Calculated properties

DFT (r2SCAN) gives Rh2SnBi [Pmc21] a distance to the convex hull of 0.0 meV/atom, an E_coh of 4.46 eV atom⁻¹, a density of states at the Fermi level of 0.21 per eV per atom, a γ_band of 1.96 mJ/(mol K²), a calculated density of 11.32 g/cm³ and a spin-orbit-corrected formation energy per atom of -0.307 eV atom⁻¹.